Simulation summary

K$_9$BiP$_4$S$_{16}$ in P2$_1$2$_1$2 by r2SCAN+rVV10 shifted to the HSE06 gap => refractive index at 589 nm (along a) 2.19, refractive index at 589 nm (along b) 2.29, refractive index at 589 nm (along c) 2.22
SmMo$_2$O$_7$F in P2/c by r2SCAN shifted to the HSE06 gap => refractive index at 589 nm (at 7° from a) 2.02, refractive index at 589 nm (along b) 2.05, refractive index at 589 nm (nearly perpendicular to the ab plane) 2.05
Ag$_2$SiSe$_3$ in P2$_1$/c by r2SCAN shifted to the HSE06 gap => refractive index at 589 nm (at 19° from a) 2.93, refractive index at 589 nm (along b) 2.96, refractive index at 589 nm (at 47° from c) 2.97
Sr2ScNpO6 in P21/c by r2SCAN shifted to the HSE06 gap => refractive index at 589 nm (at 10° from c) 2.00, refractive index at 589 nm (along b) 2.02, refractive index at 589 nm (at 46° from a) 2.03